Simulation summary

Within PBEsol, Co$_4$CuSe$_8$ [F$\bar{4}$3m, cubic] is found to have a conventional cell volume of 932.3 Å³ and a number of formula units Z of 4.
Within PBEsol, Ba$_2$MgO$_3$ [C2/c, monoclinic] is found to have a unit cell volume (Z = 8) of 830.0 Å³ and a volume per atom of 17.29 Å³.
NaHgBi [F-43m] was studied in r2SCAN, where its unit-cell volume (Z = 4) equals 348.1 Å³.
Within rVV10, ferroelectric lithium niobate [R3c, rhombohedral] is found to have a cell volume V (hexagonal axes, 30 atoms) of 326.1 Å³.
PdAuPb4 [I422] was studied in PET-OMAD-S (machine-learned potential), where its unit cell volume equals 289.8 Å³, its number of atoms in the cell equals 12 and its volume per atom equals 24.15 Å³.
Np$_2$Te$_5$ [P4$_2$/nmc, tetragonal] was studied in PBEsol, where its cell volume V equals 386.2 Å³ and its number of formula units Z equals 2.
Within PBEsol, C14 Mg$_2$Y is found to have a unit cell volume of 304.0 Å³, a number of atoms in the cell of 12 and a volume per atom of 25.33 Å³.
TaNbAu [P4/nmm] was studied in AM05, where its cell volume equals 103.5 Å³ and its number of atoms in the cell equals 6.
barium triselenide [P$\bar{4}$2$_1$m, tetragonal] was studied in PET-OMat-S+D3(BJ) (machine-learned potential), where its unit-cell volume equals 224.0 Å³ and its number of formula units Z equals 2.
Ga$_2$Rh$_3$Ti [P4/nmm, tetragonal] was studied in r2SCAN-L, where its unit cell volume (12 atoms) equals 169.6 Å³ and its volume per atom equals 14.13 Å³.
Within PET-OMat-S+D3(BJ) (machine-learned potential), Cl$_4$Cu$_2$Zn [P$\bar{4}$2m, tetragonal] is found to have a unit cell volume (7 atoms) of 145.5 Å³.
Within r2SCAN, Ge$_2$P$_2$Zn [I4$_1$/amd, tetragonal] is found to have a unit cell volume (20 atoms) of 411.2 Å³.
Within PBE, Cr$_2$Fe$_{10}$Ho [Immm, orthorhombic] is found to have a conventional cell volume of 326.8 Å³, a number of atoms in the cell of 26 and a volume per atom of 12.57 Å³.
Zn(OH)2 [Cmc21] was studied in r2SCAN+rVV10, where its cell volume V equals 161.8 Å³ and its number of atoms in the cell equals 20.
HfLaO$_6$Sb [P312, trigonal] was studied in HSE06, where its volume of the unit cell equals 129.5 Å³, its number of formula units Z equals 1 and its volume per atom equals 14.39 Å³.
Within HISS, CuMoO4-III [P-1] (remark: not the ground state) is found to have a volume of the unit cell (Z = 2) of 133.9 Å³ and a volume per atom of 11.16 Å³.
Within WC, scheelite-type scandium vanadate is found to have a cell volume of 247.6 Å³, a number of atoms in the cell of 24 and a volume per atom of 10.32 Å³.
CePdAs2 [P4/nmm] was studied in PET-OMat-S (machine-learned potential), where its conventional cell volume equals 161.8 Å³ and its number of formula units Z equals 2.
Within SevenNet-0 (machine-learned potential), InLaSeTe [R3m, rhombohedral] is found to have a volume of the unit cell (hexagonal axes) of 412.2 Å³ and a number of formula units Z of 3.
Bi$_2$CaO$_6$Zr [P$\bar{6}$m2, hexagonal] was studied in PBEsol, where its volume of the conventional unit cell (Z = 1) equals 155.6 Å³ and its volume per atom equals 15.56 Å³.
Within r2SCAN+rVV10, Ge2TaSe4 [P1] is found to have a unit cell volume (Z = 6) of 957.2 Å³.
Within r2SCAN, Ag2SiSTe2 [Cmc21] is found to have a unit-cell volume of 646.2 Å³ and a number of atoms in the cell of 24.
AgMg11Ni12O24 [Cm] was studied in r2SCAN+U, where its volume of the conventional unit cell equals 897.6 Å³ and its number of formula units Z equals 2.
Within PET-OMat-S (machine-learned potential), In$_4$PbPd$_6$Sn [C2/m, monoclinic] is found to have a volume of the conventional unit cell (24 atoms) of 453.3 Å³.